Calculated properties

Q: What does r2SCAN+rVV10 give for InBa2Sb2 (space group Cmc2_1)?
A: The density of states at the Fermi level is 0.31 per eV per atom.

Q: What does r2SCAN give for Hf5Si3 (space group I4/mcm)?
A: The density of states at the Fermi level is 0.95 per eV per atom.

Task: estimate the r2SCAN result for Pt4Ni4V (space group P1).
Answer: density of states at the Fermi level 0.98 per eV per atom

Q: What does r2SCAN give for Ga3Co7 (space group C2/m)?
A: The density of states at the Fermi level is 0.48 per eV per atom.

Task: estimate the r2SCAN result for Sn4AlNi15 (space group P4/mmm).
Answer: density of states at the Fermi level 0.52 per eV per atom

Task: estimate the r2SCAN result for W5VNb6 (space group Immm).
Answer: density of states at the Fermi level 0.69 per eV per atom

Q: What does r2SCAN give for In3ZrSc6 (space group P2_1/m)?
A: The density of states at the Fermi level is 0.82 per eV per atom.

Q: What does r2SCAN give for Sr2PdGa3Al4 (space group P-4m2)?
A: The density of states at the Fermi level is 0.31 per eV per atom.

Task: estimate the r2SCAN result for CuZrMg2 (space group P4mm).
Answer: density of states at the Fermi level 0.50 per eV per atom

Q: What does r2SCAN give for RuMoVTa (space group P4mm)?
A: The density of states at the Fermi level is 0.34 per eV per atom.

Q: What does r2SCAN give for Ca3Pd4Zn2 (space group C2/m)?
A: The density of states at the Fermi level is 0.37 per eV per atom.

Task: estimate the r2SCAN result for Ir6RhFe2 (space group P-1).
Answer: density of states at the Fermi level 0.91 per eV per atom

Q: What does r2SCAN give for CaYPd5P2 (space group P4/mmm)?
A: The density of states at the Fermi level is 0.19 per eV per atom.

Q: What does r2SCAN give for Sn3Cu2Ca3 (space group Cmcm)?
A: The density of states at the Fermi level is 0.35 per eV per atom.

Q: What does r2SCAN+rVV10 give for CrTeSe (space group C2/m)?
A: The density of states at the Fermi level is 0.49 per eV per atom.

Q: What does r2SCAN give for Pd2Zr3 (space group P4/mbm)?
A: The density of states at the Fermi level is 0.89 per eV per atom.

Task: estimate the r2SCAN result for AlCuZr (space group Imma).
Answer: density of states at the Fermi level 0.51 per eV per atom

Task: estimate the r2SCAN result for AlCo3Sc2 (space group R-3m).
Answer: density of states at the Fermi level 0.59 per eV per atom

Task: estimate the r2SCAN+rVV10 result for Cs3Sn2I9 (space group P-3m1).
Answer: density of states at the Fermi level 0.060 per eV per atom

Q: What does r2SCAN+rVV10 give for BaCu2Sb3 (space group I4/mmm)?
A: The density of states at the Fermi level is 0.24 per eV per atom.

Q: What does r2SCAN give for Zn3Co8Zr (space group P3m1)?
A: The density of states at the Fermi level is 0.83 per eV per atom.

Task: estimate the r2SCAN result for CoWNb (space group Fddd).
Answer: density of states at the Fermi level 1.05 per eV per atom

Q: What does r2SCAN give for AgPt2Hf (space group I4/mmm)?
A: The density of states at the Fermi level is 0.32 per eV per atom.

Q: What does r2SCAN give for MnYbSi (space group Pnma)?
A: The density of states at the Fermi level is 0.71 per eV per atom.

Task: estimate the r2SCAN result for Rh2PdSi2 (space group P4/mbm).
Answer: density of states at the Fermi level 0.37 per eV per atom

Task: estimate the r2SCAN result for Mg4Pd5Sn (space group P4/mmm).
Answer: density of states at the Fermi level 0.36 per eV per atom

Task: estimate the r2SCAN result for Al2Pd5Sc (space group I4/mmm).
Answer: density of states at the Fermi level 0.23 per eV per atom

Q: What does r2SCAN give for HfPd6Pt (space group P4/mmm)?
A: The density of states at the Fermi level is 0.81 per eV per atom.

Q: What does r2SCAN give for CuPt4Co (space group P4/mmm)?
A: The density of states at the Fermi level is 0.75 per eV per atom.

Task: estimate the r2SCAN result for InMg2Sr5 (space group Pbam).
Answer: density of states at the Fermi level 0.77 per eV per atom

Task: estimate the r2SCAN result for NiMgSi2 (space group Cmcm).
Answer: density of states at the Fermi level 0.27 per eV per atom

Task: estimate the r2SCAN result for RhIr2B2 (space group P21/m).
Answer: density of states at the Fermi level 0.52 per eV per atom